Computed values

Task: estimate the GGA-PBEsol result for HgCu7 [Fm-3m].
Answer: density ρ 10.67 g/cc, mean nearest-neighbor separation 2.609 Å, length of lattice vector a 7.379 Å and avg. NN distance at the Hg site (12 neighbors) 2.609 Å

Q: What does r2SCAN+rVV10 give for a-(SnO2)0.488(In2O3)0.22(SiO2)0.293 (remark: a learned potential made the glass)?
A: The density ρ is 5.706 g/cc, the Young's modulus E is 99.686 GPa, the average cation coordination is 5.308, the average bond length is 2.017 Å and the ΔE_form is -2.036 eV per atom.